Computed values

DFT-r2SCAN predicts that BaCoIn4 in Pmma, orthorhombic has an occupation n_5p per In atom of 2.2 and a centroid of the occupied In 5p PDOS (EF = 0) of -2.81 eV.

DFT-r2SCAN predicts that Hf3RhN in Cmcm, orthorhombic has an occupation n_5d per Hf atom of 2.8, a centroid of the occupied Hf 5d PDOS (EF = 0) of -2.55 eV, an occupation n_4d per Rh atom of 8.2, a centroid of the occupied Rh 4d PDOS (EF = 0) of -3.22 eV, an occupation n_2p per N atom of 4.1 and a centroid of the occupied N 2p PDOS (EF = 0) of -5.23 eV.

r2SCAN+rVV10 gives C4H10N2O2 in Pnma, orthorhombic an occupation n_2p per N atom of 4.1 and an occupied N 2p band center relative to the valence band maximum of -4.95 eV.

r2SCAN+rVV10 predicts that C14H40N12O12Pt2 in P-1, triclinic has an occupation n_5d per Pt atom of 8.6, an occupied Pt 5d band center relative to the valence band maximum of -1.01 eV, an occupation n_2p per C atom of 2.9, an occupied C 2p band center relative to the valence band maximum of -5.06 eV, an occupation n_2p per O atom of 4.5 and an occupied O 2p band center relative to the valence band maximum of -3.18 eV.

DFT-r2SCAN predicts that Sr2Mg4Sn3Bi in P-4m2, tetragonal has an occupation n_6p per Bi atom of 4.2 and a centroid of the occupied Bi 6p PDOS (EF = 0) of -3.04 eV.

r2SCAN+U gives NaMn3V4O12 in C2/m, monoclinic an occupation n_3d per Mn atom of 5.0, a centroid of the occupied Mn 3d PDOS (EF = 0) of -4.70 eV, an occupation n_3d per V atom of 3.0, a centroid of the occupied V 3d PDOS (EF = 0) of -3.68 eV, an occupation n_2p per O atom of 5.0 and a centroid of the occupied O 2p PDOS (EF = 0) of -4.66 eV.

DFT-r2SCAN predicts that Lu4(Te4O10)(SO4)4 in P-1, triclinic has an occupation n_5p per Te atom of 1.9, an occupied Te 5p band center relative to the valence band maximum of -3.70 eV, an occupation n_3p per S atom of 1.2, an occupied S 3p band center relative to the valence band maximum of -6.42 eV, an occupation n_2p per O atom of 4.9 and an occupied O 2p band center relative to the valence band maximum of -2.65 eV.

r2SCAN+rVV10 predicts that La6SiSb2S3 in C2/m, monoclinic has an occupation n_5d per La atom of 2.0, an occupation n_4f per La atom of 0.2, a centroid of the occupied La 4f PDOS (EF = 0) of -2.04 eV, an occupation n_3p per Si atom of 3.0, a centroid of the occupied Si 3p PDOS (EF = 0) of -1.24 eV and an occupation n_5s per Sb atom of 1.4.

DFT-r2SCAN predicts that Hf2Ni2Bi in P4/mbm has an occupation n_6p per Bi atom of 3.6 and a centroid of the occupied Bi 6p PDOS (EF = 0) of -4.20 eV.

DFT-r2SCAN predicts that Ag2ZnSn in P4/mmm, tetragonal has an occupation n_4d per Ag atom of 9.9, a centroid of the occupied Ag 4d PDOS (EF = 0) of -5.11 eV, an occupation n_3d per Zn atom of 10, a centroid of the occupied Zn 3d PDOS (EF = 0) of -7.75 eV, an occupation n_5s per Sn atom of 1.6 and a centroid of the occupied Sn 5s PDOS (EF = 0) of -7.08 eV.

DFT-r2SCAN gives La16Al13 in P-62m, hexagonal an occupation n_5d per La atom of 2.2, a centroid of the occupied La 5d PDOS (EF = 0) of -1.49 eV, an occupation n_4f per La atom of 0.1, a centroid of the occupied La 4f PDOS (EF = 0) of -0.98 eV, an occupation n_3p per Al atom of 2.1 and a centroid of the occupied Al 3p PDOS (EF = 0) of -1.76 eV.

r2SCAN+rVV10 predicts that bismuth disulfide in P21, monoclinic has an occupation n_6s per Bi atom of 1.9, an occupied Bi 6s band center relative to the valence band maximum of -10.15 eV, an occupation n_6p per Bi atom of 2.2, an occupation n_3p per S atom of 4.5 and an occupied S 3p band center relative to the valence band maximum of -2.69 eV.